DFT results

Mo5Ni4 (I4/mmm) by PBEsol -> volume of the conventional unit cell 235.7 Å³, number of atoms in the cell 18
CeIr2Sn2 (P4/nmm) by r²SCAN (remark: doubtful) -> volume of the unit cell 216.0 Å³, number of atoms in the cell 10
CsRbLi2Br2Cl2 (Amm2) by MS1 -> unit cell volume 504.5 Å³, number of formula units Z 2
Sr4Hf3RuO12 (P4/mmm) by SevenNet-0 (machine-learned potential) -> unit cell volume 276.9 Å³, number of atoms in the cell 20
Co2FeAl (Fm-3m) by r²SCAN -> conventional cell volume 181.1 Å³, number of atoms in the cell 16
Cu2HgPbSe2Te2 (Fmm2) by r²SCAN+rVV10 -> cell volume V (Z = 4) 888.8 Å³
ZnTe (F-43m) by TM -> unit-cell volume (8 atoms) 222.3 Å³, volume per atom 27.78 Å³
ordered CaZr0.5Ti0.5O3 (P4/mmm) by PBEsol -> cell volume V (10 atoms) 126.5 Å³
tetragonal LaOBiS2 by r²SCAN+rVV10 -> volume of the unit cell 227.0 Å³, number of formula units Z 2
SnSTe (P-6m2) by r²SCAN+rVV10 -> cell volume (Z = 2) 159.3 Å³
Al6C3Te2S (C2) by PET-OMat-S (machine-learned potential) -> unit cell volume (Z = 2) 428.5 Å³
Li2BaSbP (I4mm) by r²SCAN -> unit cell volume (Z = 2) 235.4 Å³, volume per atom 23.54 Å³
LiSiNO (R3m) by r²SCAN -> unit cell volume (hexagonal axes) 113.4 Å³, number of atoms in the cell 12
rutile-type IrO2 by vdW-DF3-opt2 -> cell volume V (Z = 2) 64.53 Å³, volume per atom 10.75 Å³
LaYCu2Sb4 (P4mm) by r²SCAN -> volume of the conventional unit cell 192.0 Å³, number of formula units Z 1, volume per atom 24.00 Å³
GaN (P63/mmc) by PBE -> unit-cell volume (Z = 2) 39.87 Å³
MgO (P4/mmm) by rVV10 -> unit cell volume (Z = 1) 31.72 Å³
Fe5GeB2 (I4/mcm) by r²SCAN -> volume of the unit cell (32 atoms) 328.3 Å³, volume per atom 10.26 Å³
Rb2Pt3Te4 (Fmmm) by r²SCAN -> unit cell volume (Z = 4) 1174 Å³
CaSiF6 (Fm-3m) by PBEsol -> volume of the unit cell 488.4 Å³, number of atoms in the cell 32
Mg3Mn (Pm-3m) by PET-OMat-S (machine-learned potential) -> unit cell volume 79.03 Å³, number of formula units Z 1
LiNbO3-type ZnSnO3 by r²SCAN -> unit cell volume (hexagonal axes, 30 atoms) 339.1 Å³, volume per atom 11.30 Å³
C12H12Br12 (P-1) by r²SCAN+rVV10 -> unit cell volume (36 atoms) 591.5 Å³
Rh3Pt6Zn2Cd (C2/m) by vdW-DF2 -> cell volume V 401.8 Å³, number of atoms in the cell 24, volume per atom 16.74 Å³